When HfSi$_3$C$_4$ [R3m] is calculated with mBEEF, the unit cell volume (hexagonal axes) is 276.8 Å³ and the number of formula units Z is 3.

We ran PBE+D3 on RbN$_2$ [I4/mmm] and found that its unit-cell volume (6 atoms) is 137.7 Å³ and its volume per atom is 22.95 Å³.

We ran DFT-r2SCAN on AgAlTe2 [Pmc21] and found that its cell volume (Z = 2) is 245.8 Å³.

We ran DFT-r2SCAN on ordered Zr$_{0.5}$Ti$_{2.5}$N$_2$ [C2/m] and found that its unit-cell volume (20 atoms) is 238.0 Å³ and its volume per atom is 11.90 Å³.

When La$_4$CoSnBi [Cmcm] is calculated with DFT-r2SCAN, the conventional cell volume is 896.3 Å³ and the number of formula units Z is 4.

We ran MACE-MPA-0 (machine-learned potential) on SnCu$_3$O$_4$ [Fmm2] and found that its unit-cell volume is 411.9 Å³ and its number of formula units Z is 4.

When Li$_2$AgBr$_2$Cl [P$\bar{3}$m1] is calculated with DFT-r2SCAN, the unit cell volume is 124.6 Å³ and the number of formula units Z is 1.

We ran DFT-PBE on CoFeSc$_2$O$_6$ [R3] and found that its volume of the unit cell (hexagonal axes) is 317.1 Å³ and its number of atoms in the cell is 30.

When Pt$_4$AgCu$_5$ [P4/mmm] is calculated with DFT-r2SCAN, the volume of the unit cell (Z = 1) is 136.3 Å³ and the volume per atom is 13.63 Å³.

When B2 NiTi is calculated with DFT-PBEsol, the unit cell volume is 26.18 Å³ and the number of atoms in the cell is 2.

When Fe6Ru7Ga [R-3] is calculated with DFT-r2SCAN, the conventional cell volume (hexagonal axes, 42 atoms) is 549.8 Å³ and the volume per atom is 13.09 Å³.

We ran DFT (LDA) on Ra$_2$ZrSnO$_6$ [Fm$\bar{3}$m] and found that its volume of the conventional unit cell is 573.7 Å³ and its number of atoms in the cell is 40.

We ran DFT-r2SCAN on BaZn$_2$V$_2$O$_8$ [P$\bar{3}$] and found that its cell volume V is 217.5 Å³, its number of formula units Z is 1 and its volume per atom is 16.73 Å³.

We ran DFT (LDA) on Pb$_2$HfTiO$_6$ [Fm$\bar{3}$m] and found that its cell volume is 504.9 Å³, its number of formula units Z is 4 and its volume per atom is 12.62 Å³.

When PbSbO$_3$ [Pm$\bar{3}$m] is calculated with PET-OMat-S (machine-learned potential), the volume of the unit cell is 74.66 Å³, the number of formula units Z is 1 and the volume per atom is 14.93 Å³.

When In2S3 [R-3m] is calculated with PBE+D3(BJ), the cell volume (hexagonal axes, 15 atoms) is 331.4 Å³.

We ran DFT-PBE on Tm$_2$Ni$_3$Al$_9$ [Cmcm] and found that its unit cell volume (56 atoms) is 881.4 Å³.

When YScAl$_2$N$_4$ [C2/m] is calculated with DFT-r2SCAN, the unit cell volume (Z = 2) is 171.1 Å³.

When KVO2F2 [P21/m] is calculated with DFT-r2SCAN, the unit cell volume is 178.2 Å³, the number of atoms in the cell is 12 and the volume per atom is 14.85 Å³.

We ran GFN1-xTB (tight binding) on SnSi$_3$ [P$\bar{3}$m1] and found that its volume of the conventional unit cell is 193.0 Å³ and its number of formula units Z is 2.

We ran mBEEF on ordered Zr$_{0.5}$Ti$_{0.5}$V$_2$ [F$\bar{4}$3m] and found that its conventional cell volume is 369.8 Å³ and its number of atoms in the cell is 24.

We ran MS1 on ordered Cs$_{0.75}$Rb$_{0.25}$Cl [Cmmm] and found that its unit cell volume is 682.0 Å³, its number of atoms in the cell is 16 and its volume per atom is 42.63 Å³.

We ran DFT-r2SCAN on UCoP$_2$ [P4/nmm] (remark: doubtful) and found that its conventional cell volume (Z = 2) is 127.4 Å³.

When Zr$_8$Sb [I4/mmm] is calculated with DFT-r2SCAN, the unit-cell volume is 411.1 Å³ and the number of formula units Z is 2.